At the r2SCAN+U level, Cs2Pu3O6 in C2/m shows a net spin moment (with spin-orbit coupling) of 13.56 μB per formula unit. At the r2SCAN meta-GGA level, La10Ga3Te3 in P-62m shows a net spin moment (with spin-orbit coupling) of 4.26 μB per formula unit. At the r2SCAN meta-GGA level, Sr2CaPd7Pt2 in R-3m shows a net spin moment (with spin-orbit coupling) of 0.00 μB per formula unit. At the r2SCAN meta-GGA level, Al16Ir7Sc6 in Fm-3m shows a net spin moment (with spin-orbit coupling) of 0.77 μB per formula unit. At the r2SCAN+rVV10 level, Y6ZnSb2 in P-62m shows a net spin moment (with spin-orbit coupling) of 6.08 μB per formula unit. According to r2SCAN meta-GGA, In2Ni9Ta in P4/mmm has a net spin moment (with spin-orbit coupling) of 0.68 μB per formula unit. According to r2SCAN+rVV10, La7As5Te in Cmcm has a net spin moment (with spin-orbit coupling) of 0.89 μB per formula unit. According to r2SCAN+rVV10, BiBa5P2 in I4/mcm has a net spin moment (with spin-orbit coupling) of 0.97 μB per formula unit. According to r2SCAN meta-GGA, Au2PtLa6N in P21/c has a net spin moment (with spin-orbit coupling) of 0.40 μB per formula unit. At the r2SCAN+rVV10 level, KHfH2Cl8 in P-1 shows a net spin moment (with spin-orbit coupling) of 1.00 μB per formula unit.